Computed values

Calculations on Fe$_{3}$PdPt$_{6}$ (space group P2$_{1}$/m) with r²SCAN yield a magnetisation of 0.97 T and a spin polarisation at Fermi level of -47 %.
Calculations on Ca$_{2}$RhZrO$_{6}$ (space group P2$_{1}$/c) with r²SCAN yield a magnetisation of 0.096 T.
Calculations on CsAgPuSeS$_{2}$ (space group P2$_{1}$/m) with r2SCAN+rVV10 yield a magnetisation of 0.27 T and a spin polarisation at Fermi level of 63 %.
Calculations on CuNiCrO$_{4}$ (space group Imma) with r2SCAN+U yield a magnetisation of 0.50 T and a spin polarisation at Fermi level of 100 %.
With r²SCAN, we obtain for Y$_{6}$AgGe$_{2}$ (space group P$\bar{6}$2m) a magnetisation of 0.18 T and a spin polarisation at Fermi level of 68 %.
With r²SCAN, we obtain for Ca$_{2}$CuN$_{2}$ (space group I4/mmm) a magnetisation of 0.15 T and a spin polarisation at Fermi level of -80 %.
With r2SCAN+U+rVV10, we obtain for TlCaVCl$_{6}$ (space group P312) a magnetisation of 0.089 T.
Calculations on ordered Sc$_{2}$Te$_{0.5}$Se$_{0.5}$ (space group P2$_{1}$/m) with r²SCAN yield a magnetisation of 0.15 T and a spin polarisation at Fermi level of 0.0 %.
Calculations on Ni$_{5}$Ir$_{2}$Zn (space group Fmm2) with r²SCAN yield a magnetisation of 0.46 T and a spin polarisation at Fermi level of -45 %.
Calculations on tetragonal spinel CuRh$_{2}$O$_{4}$ with r2SCAN+U yield a magnetisation of 0.15 T and a size of the spin polarisation at Fermi level of 93 %.
With r²SCAN, we obtain for MgMoFe$_{4}$ (space group F$\bar{4}$3m) a magnetisation of 1.15 T and a spin polarisation at Fermi level of 31 %.
Calculations on K3LaPu2S6 (space group C2/m) with r2SCAN+rVV10 yield a magnetisation of 0.35 T.
Calculations on K$_{3}$HgF$_{7}$ (space group Cm) with r²SCAN yield a magnetisation of 0.12 T.
With r²SCAN, we obtain for Y$_{2}$Mn$_{17}$C$_{3}$ (space group R3) a magnetisation of 0.078 T and a spin polarisation at Fermi level of 0.0 %.
With r²SCAN, we obtain for cubic Laves phase PuRu$_{2}$ a magnetisation of 0.74 T and a spin polarisation at Fermi level of 67 %.
Calculations on CsNiIrBr6 (space group P312) with r2SCAN+U+rVV10 yield a magnetisation of 0.078 T.